Simulation summary

compound & symmetry & system & functional & remark & result \\
\hline
CdAl4As4Se & R3m & - & r2SCAN & signs depend on the cell's orientation & Pockels coefficient (r33) -1.72 pm/V; Pockels coefficient (r22) 1.14 pm/V; Pockels coefficient (r51) 0.99 pm/V; Pockels coefficient (r13) 0.85 pm/V \\
orthorhombic InBr (111) on an orthorhombic Nd$_{2}$S$_{3}$ (100) substrate & - & - & r2SCAN+rVV10 & - & work of separation 0.64 J/m²; shortest distance across 2.64 Å; interface dipole -0.52 eV \\
ZrZn$_{2}$In & P4/mmm & - & isotropic Eliashberg theory in r2SCAN & - & superconducting temperature by isotropic Eliashberg theory 0.0 K \\
ordered NbGa$_{0.5}$Al$_{0.5}$ & P2$_{1}$/m & - & r2SCAN & - & nearest neighbours (Ga–Al) 2.45 Å; nearest neighbours (Nb–Ga) 2.65 Å; nearest neighbours (Nb–Al) 2.66 Å \\
PtTe contact to 6H-SiC (0001) & - & - & r2SCAN with HSE06 band edges & this method failed its lab check & electron barrier 0.77 eV; hole barrier 2.14 eV \\
Sc$_{3}$MgRu$_{4}$ & R$\bar{3}$m & - & r2SCAN & - & wavelength (dip in reflectance) 540 nm; reflectance (dip in reflectance) 29 % \\
ordered ScSe$_{0.5}$S$_{0.5}$ & R$\bar{3}$m & - & PBEsol & - & volume 18 Å³/atom \\
AuO & C2/c & at T = 300 K & r2SCAN & - & frequency below which heat is carried in 100 nm grains (50%) 83 cm-1; frequency below which heat is carried in 100 nm grains (90%) 177 cm-1 \\
Mn2TcO6 & P-31m & - & r2SCAN & - & volume 10 Å³/atom \\
Tl$_{2}$AgICl$_{6}$ & C2/m & - & r2SCAN+rVV10 shifted to the HSE06 gap & - & refractive index at long wavelengths 2.55; electronic permittivity 6.50; refractive index at 589 nm 3.46; birefringence at long wavelengths 1.188; birefringence at 589 nm 2.634; onset of direct absorption at 1 per μm 1.67 eV \\
CrPd$_{6}$Zn & P4/mmm & - & r2SCAN & - & elastic constant (C11) 210 GPa; elastic constant (C12) 148 GPa; elastic constant (C13) 149 GPa; elastic constant (C33) 207 GPa; elastic constant (C44) 79.9 GPa; elastic constant (C66) 78.2 GPa \\
TiVZn & P2$_{1}$/m & - & r2SCAN & - & bulk modulus 112 GPa \\
Li$_{2}$ZrWN$_{4}$ & Pmn2$_{1}$ & - & r2SCAN & - & volume 12 Å³/atom \\
CsSbS2 & P21/c & - & HSE06+D3 & - & theoretical least direct gap 2.83 eV; theoretical band gap with spin-orbit coupling 2.64 eV; density 4.31 g/cm³; energy above competing phases 8 meV/atom \\
Rb$_{2}$Bi$_{2}$(SeO$_{3}$)$_{3}$F$_{2}$ & Cm & O-site N, site at 0.94 0 0.42, multiplicity 2, Wyckoff letter a & HSE06 & - & transition level above valence band (0/-1) 1.51 eV; transition level below conduction band (0/-1) 3.02 eV \\
ordered Y$_{3}$Zn$_{0.5}$Cd$_{0.5}$N & P4/mmm & 1/1 superlattice & HSE06 & - & theoretical band gap 0.0 eV \\
Cu$_{8}$Au$_{4}$Ge & Pmm2 & - & r2SCAN & - & interband ε2 (3 eV) 7.7; interband ε2 (5 eV) 5.1 \\
Hf$_{3}$Mn$_{2}$Ga$_{4}$ & C2/m & - & r2SCAN & - & volume 17 Å³/atom \\
Pb$_{2}$TeO$_{5}$ & C2/c & n-type carriers & r2SCAN with spin–orbit coupling & - & Seebeck coefficient at 300 K (doping 1e+18 per cm³) -458 μV/K; Seebeck coefficient at 300 K (doping 1e+19 per cm³) -264 μV/K; Seebeck coefficient at 300 K (doping 1e+20 per cm³) -101 μV/K; Seebeck coefficient at 300 K (doping 1e+21 per cm³) -38 μV/K \\
La3Tl & Pm-3m & - & r2SCAN & - & field gradient Vzz (La) 13.9 ×10²¹ V/m²; field gradient's asymmetry (La) 0.00; quadrupole coupling size (La) 69.5 MHz; highest NQR line (La) 14.9 MHz; field gradient Vzz (Tl) 0.00 ×10²¹ V/m² \\
ordered CaSe$_{0.5}$S$_{0.5}$ & P4/mmm & at T = 300 K & r2SCAN & - & median free path (heat carriers) 34 nm; median speed (heat carriers) 2.8 km/s; median lifetime (heat carriers) 13 ps \\
CuAuZn6 & P-1 & - & r2SCAN & - & mean interband ε2 from 800 to 2500 nm 37 \\
YRh4Ga6 & P-6m2 & - & r2SCAN & - & energy of formation -0.7 eV/atom \\
Ca2ErTaO6 & R3 & - & r2SCAN & - & electronic permittivity 3.95; lowest optical vibration at Γ 154 cm⁻¹; highest vibration at Γ, with the longitudinal shift 794 cm⁻¹ \\